Simulation summary

compound & space group & method & result \\
\hline
CrMnIr$_6$ & P4/mmm & r2SCAN & field gradient Vzz (Cr) 0.03 ×10²¹ V/m²; field gradient Vzz (Mn) -0.24 ×10²¹ V/m²; field gradient's asymmetry (Mn) 0.00; quadrupole coupling size (Mn) 1.94 MHz; highest NQR line (Mn) 0.583 MHz \\
BaLaAuSe$_3$ & Cmcm & r2SCAN+rVV10 & field gradient Vzz (Ba) -2.70 ×10²¹ V/m²; field gradient's asymmetry (Ba) 0.52; quadrupole coupling size (Ba) 15.4 MHz; highest NQR line (Ba) 8.03 MHz; field gradient Vzz (La) 3.32 ×10²¹ V/m²; field gradient's asymmetry (La) 0.37 \\
SrZnAs2 & Pnma & r2SCAN & field gradient Vzz (Sr) 1.09 ×10²¹ V/m²; field gradient's asymmetry (Sr) 0.76; quadrupole coupling size (Sr) 8.06 MHz; highest NQR line (Sr) 1.28 MHz; field gradient Vzz (Zn) 1.14 ×10²¹ V/m²; field gradient's asymmetry (Zn) 0.50 \\
SrIn$_5$Ga & P4/mmm & r2SCAN & field gradient Vzz (Sr) 1.55 ×10²¹ V/m²; field gradient's asymmetry (Sr) 0.00; quadrupole coupling size (Sr) 11.4 MHz; highest NQR line (Sr) 1.90 MHz; field gradient Vzz (Ga) -0.59 ×10²¹ V/m²; field gradient's asymmetry (Ga) 0.00 \\
Nd(HF)(BF4)2F & P21/m & r2SCAN & field gradient Vzz (H) 3.17 ×10²¹ V/m²; field gradient's asymmetry (H) 0.03; quadrupole coupling size (H) 0.219 MHz; highest NQR line (H) 0.166 MHz \\
Ba$_2$PtAu$_3$Sb$_4$ & P$\bar{4}$m2 & r2SCAN+rVV10 & field gradient Vzz (Ba) -1.16 ×10²¹ V/m²; field gradient's asymmetry (Ba) 0.49; quadrupole coupling size (Ba) 6.61 MHz; highest NQR line (Ba) 3.43 MHz \\
Sr$_2$Pt$_4$AgGa$_3$ & P$\bar{4}$m2 & r2SCAN & field gradient Vzz (Sr) 3.25 ×10²¹ V/m²; field gradient's asymmetry (Sr) 0.40; quadrupole coupling size (Sr) 23.9 MHz; highest NQR line (Sr) 3.94 MHz; field gradient Vzz (Ag) 1.07 ×10²¹ V/m²; field gradient's asymmetry (Ag) 0.00 \\
NbV$_6$Mo$_{12}$ & P$\bar{1}$ & r2SCAN & field gradient Vzz (Nb) -0.97 ×10²¹ V/m²; field gradient's asymmetry (Nb) 0.31; quadrupole coupling size (Nb) 7.52 MHz; highest NQR line (Nb) 1.24 MHz \\
SrCa$_2$Al$_4$ & Immm & r2SCAN & field gradient Vzz (Sr) 1.14 ×10²¹ V/m²; field gradient's asymmetry (Sr) 0.72; quadrupole coupling size (Sr) 8.42 MHz; highest NQR line (Sr) 1.34 MHz; field gradient Vzz (Ca) -0.95 ×10²¹ V/m²; field gradient's asymmetry (Ca) 0.78 \\
NpTaO4 & P2/c & r2SCAN+U & field gradient Vzz (Ta) -24.4 ×10²¹ V/m²; field gradient's asymmetry (Ta) 0.29; quadrupole coupling size (Ta) 1874 MHz; highest NQR line (Ta) 398 MHz \\
Tl$_4$UO$_2$(CO$_3$)$_3$ & C2/c & r2SCAN & field gradient Vzz (U) 92.3 ×10²¹ V/m²; field gradient's asymmetry (U) 0.04 \\
DyCdInCl$_6$ & P$\bar{3}$1c & r2SCAN+rVV10 & field gradient Vzz (Cd) -0.141 ×10²¹ V/m²; field gradient's asymmetry (Cd) 0.00; field gradient Vzz (In) -0.24 ×10²¹ V/m²; field gradient's asymmetry (In) 0.00; quadrupole coupling size (In) 4.52 MHz; highest NQR line (In) 0.753 MHz \\